Computed values

Crystal & Symmetry & System & Functional & Remark & Result \\
\hline
Cu₂Ag₂Ba₂SeS₃ & Cm, no. 8 & - & r²SCAN+SOC & - & calculated VBM–CBM gap 1.4 eV \\
Mg2SnBi & P4/mmm & - & r²SCAN+rVV10 & - & unscreened free-carrier plasma energy ħω_p 9.36 eV; smallest principal Drude plasma energy ħω_p 7.65 eV; position of the lowest plasmon resonance 12.90 eV; plasmonic quality factor −ε1/ε2 at 633 nm 2.3; solar absorptance of an opaque sample 20 % \\
Nb₂HfC₃(10-11) surface & P-3m1, no. 164 & top layer half a plane of C, then Nb, C and Nb & r2SCAN & - & vacuum work function 4.3 eV \\
YAlSi2 & P-3m1 & - & PBEsol & - & atomic volume 19 Å³ per atom \\
Al₃CoHf₃Si₂ & P-62m, no. 189 & - & r2SCAN & - & Hf 5d partial density of states at the Fermi level per eV per Hf atom 0.79; Co 3d partial density of states at the Fermi level per eV per Co atom 0.55; Al 3p partial density of states at the Fermi level per eV per Al atom 0.13; Si 3p partial density of states at the Fermi level per eV per Si atom 0.068 \\
normal spinel dimagnesium titanate & - & nitrogen-for-oxygen substitution (N_O) & r²SCAN with HSE06 band edges & - & transition level ε(+/0) measured from the VBM 1.86 eV; donor ionization energy (+/0) 4.44 eV; acceptor ionization energy (0/−) 2.82 eV; transition level ε(0/−) measured down from the CBM 3.48 eV \\
CaMnIrSi2 & I-4m2 & - & r2SCAN & - & Fermi-level density of states g(EF) in the presence of SOC 0.28 per eV per atom; E_coh (SOC) 4.96 eV per atom \\
Rh₃Cr & Pm-3m, no. 221 & neutral missing rhodium atom (v_Rh), under rhodium-rich conditions & r2SCAN & - & defect formation energy (no ionic relaxation) 2.20 eV; ΔM_tot 0.0 Bohr magnetons \\
TbPdGa & Pnma & - & r2SCAN & - & a-axis resistivity at room temperature 41 micro-ohm cm; ρ (I ∥ b) at room temperature 41 micro-ohm cm; resistivity ρc at room temperature 72 micro-ohm cm \\
SnPb₄STe₄ & I4mm, no. 107 & - & HSE06 & - & calculated VBM–CBM gap 0.6 eV \\
dhcp palladium & - & - & r2SCAN & - & lowest optical phonon frequency at Γ (imaginary shown as negative) 49.09 1/cm \\
MnSrNa₂Br₈ & P2/m, no. 10 & - & r²SCAN+U+rVV10 & - & μ0M 0.099 T \\
Ca6N3IF2 & P-3m1 & - & r2SCAN & - & average Bader charge of Ca 1.45 e; average Bader charge of N -2.02 e; average Bader charge of I -0.81 e; average Bader charge of F -0.91 e \\
bismuth zinc oxyborate (Bi₂ZnB₂O₇) & Pba2, no. 32 & - & r2SCAN & signs depend on the cell's orientation & ionic Pockels tensor component r23^ion 1.17 pm/V; ionic Pockels tensor component r33^ion 1.42 pm/V; ionic Pockels tensor component r51^ion 1.31 pm/V; ionic Pockels tensor component r13^ion 0.77 pm/V; ionic Pockels tensor component r42^ion 0.16 pm/V \\
Cd₂MgLa & Fm-3m, no. 225 & - & r2SCAN & - & unscreened free-carrier plasma energy ħω_p 4.81 eV; position of the lowest plasmon resonance 9.74 eV; onset of interband transitions 0.33 eV; plasmonic quality factor −ε1/ε2 at 633 nm 0.45; solar absorptance of an opaque sample 39 %; luminous transmittance of a 10 nm thick film 26 % \\
IrNiTeO₆ & P-31c, no. 163 & - & r²SCAN+U & - & EFG tensor eigenvalue Vzz for Ni -0.65 ×10²¹ V/m²; nickel electric field gradient (EFG) asymmetry parameter 0.00; unsigned quadrupole coupling constant (QCC) of Ni 2.53 MHz; highest pure quadrupole resonance frequency of nickel 1.27 MHz; EFG tensor eigenvalue Vzz for Te 6.85 ×10²¹ V/m²; tellurium electric field gradient (EFG) asymmetry parameter 0.00 \\
beta-trisilicon tetranitride & P6₃/m, no. 176 & pair made of a magnesium-for-silicon substitution and a germanium-for-silicon substitution (Mg_Si–Ge_Si) & HSE06 & - & acceptor ionization energy (0/−) 0.66 eV; transition level ε(0/−) measured down from the CBM 5.12 eV \\
Nb2SiTe4 & P2/m & - & r²SCAN+rVV10 & - & reflectance at a wavelength of 450 nm 40 %; reflectance at a wavelength of 550 nm 42 %; reflectance at a wavelength of 633 nm 42 %; reflectance at a wavelength of 650 nm 41 % \\
Rb2LiPuF6 & Fm-3m & - & r²SCAN+U & - & average Bader charge of Rb 0.90 e; average Bader charge of Li 0.93 e; average Bader charge of Pu 2.24 e; average Bader charge of F -0.83 e \\
dicalcium cuprate (Ca₂CuO₃) & Immm, no. 71 & - & r2SCAN & - & unsigned quadrupole coupling constant (QCC) of Cu 12.5 MHz; highest pure quadrupole resonance frequency of copper 6.28 MHz \\
WTaTiMg₂N₅ & P6₃mc, no. 186 & - & r²SCAN, for the best-conducting or the mean polarisation & above a zero of ε1 at 1.44 eV that is too damped to count & lowest plasmon resonance energy (max-conductivity or avg. polarization) 22.62 eV \\
TaW2C & Cmmm & - & PBEsol & - & atomic volume 14 Å³ per atom \\
1T-silicon ditelluride & P-3m1, no. 164 & under uniaxial strain of +1.2% in the [1-100] direction & r²SCAN+D4 & - & atomic volume 28 Å³ per atom \\
BeZnSe₂ & Pmn2₁, no. 31 & temp. 600 K & r2SCAN & - & median mean free path Λ of thermal energy carriers 67 nm; median group speed of heat-conducting phonon modes 2.5 km s⁻¹; median relaxation time of heat-carrying phonons 24 ps \\
CrRb₂CsO₄ & I-42m, no. 121 & - & r²SCAN+U & - & on-site magnetic moment m_Cr 0.78 Bohr magnetons \\
PtMgAsO₆ & P-31c, no. 163 & - & r2SCAN & - & average atomic basin volume of magnesium from Bader analysis 4.9 Å³; average atomic basin volume of platinum from Bader analysis 11.9 Å³; average atomic basin volume of arsenic from Bader analysis 5.9 Å³; average atomic basin volume of oxygen from Bader analysis 12.0 Å³ \\
CrMo₂V & F-43m, no. 216 & - & r2SCAN & - & atomic volume 14 Å³ per atom \\
NpIn₂Cl₃F₃ & Amm2, no. 38 & - & r2SCAN & - & distance between the nearest neptunium and fluorine atoms 2.32 angstrom; distance between the nearest neptunium and chlorine atoms 2.76 angstrom; distance between the nearest indium and fluorine atoms 2.91 angstrom \\
SnAl₂Ir₂RhY₃ & Amm2, no. 38 & 119Sn Mössbauer parameters & r2SCAN & - & Sn isomer shift relative to CaSnO₃ or SnO₂ 1.68 mm/s; Sn quadrupole splitting 0.43 mm/s; EFG tensor eigenvalue Vzz for Sn -5.11 ×10²¹ V/m²; tin electric field gradient (EFG) asymmetry parameter 0.14 \\
AgIn₀.₅Al₀.₅O₂ & R-3m, no. 166 & random solid solution & r2SCAN & - & E_form -1.7 eV per atom \\
TiTa2W & Fm-3m & - & r2SCAN & - & calculated VBM–CBM gap 0.0 eV \\
laurionite-type lead iodide hydroxide & - & - & r2SCAN & - & rms displacement of H along the a axis at 298 K 0.220 angstrom; rms displacement of H along the b axis at 298 K 0.237 angstrom; rms displacement of H along c at 298 K 0.198 angstrom; rms displacement of I along the a axis at 298 K 0.149 angstrom; rms displacement of I along the b axis at 298 K 0.141 angstrom; rms displacement of I along c at 298 K 0.148 angstrom \\